Computed values

TlLaS2 (space group R-3m) (temperature: 300, mass of: La, mass: 88.9) was studied in Boltzmann equation in r2SCAN+rVV10, with La's mass set to 88.9, where its orientation-averaged phonon thermal conductivity at 300 K from the Boltzmann transport equation using r²SCAN and a modified mass for one element equals 2.05 W m-1 K-1, its lattice thermal conductivity along the most conductive direction at 300 K (BTE, r2SCAN, atomic mass of one element changed) equals 2.38 W m-1 K-1, its smallest principal component of the lattice thermal conductivity tensor at 300 K from the Boltzmann transport equation with r²SCAN and a modified mass for one element equals 1.37 W m-1 K-1, its lattice thermal conductivity anisotropy κ_max/κ_min at 300 K with one element's mass changed (BTE, r2SCAN) equals 1.74, its mean phonon thermal conductivity of the isotopically pure crystal at 300 K from the Boltzmann transport equation in r2SCAN, with the mass of one element altered equals 2.05 W m-1 K-1 and its r²SCAN BTE mode-averaged phonon linewidth normalized by frequency at 300 K with mass substitution on one element equals 3.20 %.
cubic Mn₂In₂O₇ (space group Fd3̄m) (temperature: 300, mass of: In, mass: 175.0) was studied in Boltzmann equation in r2SCAN, with In's mass set to 175 (remark: without scattering by spins), where its orientation-averaged phonon thermal conductivity at 300 K from the Boltzmann transport equation using r²SCAN and a modified mass for one element equals 2.85 W m-1 K-1, its lattice thermal conductivity along the most conductive direction at 300 K (BTE, r2SCAN, atomic mass of one element changed) equals 2.85 W m-1 K-1, its smallest principal component of the lattice thermal conductivity tensor at 300 K from the Boltzmann transport equation with r²SCAN and a modified mass for one element equals 2.85 W m-1 K-1, its lattice thermal conductivity anisotropy κ_max/κ_min at 300 K with one element's mass changed (BTE, r2SCAN) equals 1.00, its mean phonon thermal conductivity of the isotopically pure crystal at 300 K from the Boltzmann transport equation in r2SCAN, with the mass of one element altered equals 2.86 W m-1 K-1 and its lattice thermal conductivity along the a axis at 300 K from the Boltzmann transport equation in r2SCAN with the atomic mass of one element changed equals 2.85 W m-1 K-1.
Within Boltzmann equation in r2SCAN, with Sc's mass set to 114.8, rhombohedral Sc₃In₅O₁₂ (space group R3̄) (temperature: 300, mass of: Sc, mass: 114.8) is found to have an orientation-averaged phonon thermal conductivity at 300 K from the Boltzmann transport equation using r²SCAN and a modified mass for one element of 11.20 W m-1 K-1, a lattice thermal conductivity along the most conductive direction at 300 K (BTE, r2SCAN, atomic mass of one element changed) of 11.40 W m-1 K-1, a smallest principal component of the lattice thermal conductivity tensor at 300 K from the Boltzmann transport equation with r²SCAN and a modified mass for one element of 11.10 W m-1 K-1, a lattice thermal conductivity anisotropy κ_max/κ_min at 300 K with one element's mass changed (BTE, r2SCAN) of 1.03, a mean phonon thermal conductivity of the isotopically pure crystal at 300 K from the Boltzmann transport equation in r2SCAN, with the mass of one element altered of 11.20 W m-1 K-1 and a r²SCAN BTE mode-averaged phonon linewidth normalized by frequency at 300 K with mass substitution on one element of 1.75 %.
monoclinic Mg₂ZnTe₃ (space group Cc) (temperature: 300, mass of: Zn, mass: 24.3) was studied in Boltzmann equation in r2SCAN+rVV10, with Zn's mass set to 24.3, where its orientation-averaged phonon thermal conductivity at 300 K from the Boltzmann transport equation using r²SCAN and a modified mass for one element equals 10.53 W m-1 K-1, its lattice thermal conductivity along the most conductive direction at 300 K (BTE, r2SCAN, atomic mass of one element changed) equals 11.36 W m-1 K-1, its smallest principal component of the lattice thermal conductivity tensor at 300 K from the Boltzmann transport equation with r²SCAN and a modified mass for one element equals 9.64 W m-1 K-1, its lattice thermal conductivity anisotropy κ_max/κ_min at 300 K with one element's mass changed (BTE, r2SCAN) equals 1.18, its mean phonon thermal conductivity of the isotopically pure crystal at 300 K from the Boltzmann transport equation in r2SCAN, with the mass of one element altered equals 10.90 W m-1 K-1 and its r²SCAN BTE mode-averaged phonon linewidth normalized by frequency at 300 K with mass substitution on one element equals 0.86 %.